DFT results

| Crystal | Theory | Remark | Vibrational entropy (300 K) [k_B per atom] | Vibrational zero-point energy [meV atom⁻¹] |
|---|---|---|---|---|
| Fe-Zr-Co glass (20 at.% Zr and 12 at.% Co, balance Fe) | r2SCAN | a learned potential made the glass | 3.78 | 33.9 |
| Al-Y-O glass (cation ratio Al:Y = 50:50) | r2SCAN+rVV10 | a learned potential made the glass | 2.12 | 75.1 |
| silicon zirconium aluminum oxide glass (Si₀.₈₃Zr₀.₀₉Al₀.₀₈O₁.₉₆) | r2SCAN+rVV10 | a learned potential made the glass; the cells have voids | 1.76 | 101 |
| tantalum zirconium titanium oxide glass (Zr/(Ta+Zr+Ti) = 0.2, Ti/(Ta+Zr+Ti) = 0.16) | r2SCAN+rVV10 | a learned potential made the glass | 2.35 | 71.9 |
| SiCaON glass (34.3 at.% Si, 5.1 at.% Ca, 34.6 at.% O and 26.1 at.% N) | r2SCAN+rVV10 | a learned potential made the glass | 1.54 | 103 |
| hafnium magnesium lanthanum oxide glass (Hf₀.₇₉Mg₀.₁₆La₀.₀₅O₁.₈₁₅) | r2SCAN+rVV10 | a learned potential made the glass | 2.45 | 66.8 |
| AlSiON glass (28.9 at.% Al, 12.4 at.% Si, 39.9 at.% O and 18.8 at.% N) | r2SCAN+rVV10 | a learned potential made the glass | 1.48 | 97.3 |
| amorphous Zr42Hf32Si26 oxide | r2SCAN+rVV10 | a learned potential made the glass | 2.19 | 77.1 |
| Si₀.₂₂₁B₀.₃₂₄N₀.₄₅₆:H glass (32 at.% H, density 2.492 g/cm³) | r2SCAN+rVV10 | a learned potential made the glass | 0.825 | 172 |
| amorphous As8Se92 | r2SCAN+rVV10 | a learned potential made the glass | 5.36 | 24.4 |
| SiBON glass (24.3 at.% Si, 16.9 at.% B, 28.2 at.% O and 30.6 at.% N) | r2SCAN+rVV10 | a learned potential made the glass; the cells have voids | 1.31 | 120 |
| amorphous Sn75Zr11In9Zn5 oxide | r2SCAN+rVV10 | a learned potential made the glass | 2.37 | 67.9 |
| amorphous Ge23Ga5Se72 | r2SCAN+rVV10 | a learned potential made the glass | 4.86 | 28.1 |
| aluminum silicon oxide glass (Al₀.₉₃Si₀.₀₇O₁.₅₃₅) | r2SCAN+rVV10 | a learned potential made the glass | 1.54 | 92.6 |
| silicon aluminum oxide glass (Al/(Si+Al) = 0.39) | r2SCAN+rVV10 | a learned potential made the glass | 1.70 | 99.6 |
| amorphous Hf63Zr27Y10 oxide | r2SCAN+rVV10 | a learned potential made the glass | 2.43 | 66.7 |
| tantalum titanium zirconium oxide glass (Ti/(Ta+Ti+Zr) = 0.33, Zr/(Ta+Ti+Zr) = 0.28) | r2SCAN+rVV10 | a learned potential made the glass | 2.26 | 72.2 |
| Si-Ti-Ge-O glass (cation ratio Si:Ti:Ge = 42:32:26) | r2SCAN+rVV10 | a learned potential made the glass | 2.00 | 88.7 |
| amorphous Hf58La21Ti21 oxide | r2SCAN+rVV10 | a learned potential made the glass | 2.51 | 65.8 |
| Ge-Se-Si glass (30 at.% Se and 26 at.% Si, balance Ge) | r2SCAN+rVV10 | a learned potential made the glass | 3.96 | 37.2 |
| amorphous Si56B25Ge10Li9 oxide | r2SCAN+rVV10 | a learned potential made the glass | 1.74 | 106 |
| Co-B-Ga-C glass (29 at.% B, 7 at.% Ga and 5 at.% C, balance Co) | r2SCAN | a learned potential made the glass | 2.67 | 58.3 |
| Y-La-Al-O glass (cation ratio Y:La:Al = 86:8:6) | r2SCAN+rVV10 | a learned potential made the glass | 2.60 | 59.0 |
| Ge-Te-As-Sb glass (31 at.% Te, 20 at.% As and 8 at.% Sb, balance Ge) | r2SCAN+rVV10 | a learned potential made the glass | 5.08 | 24.2 |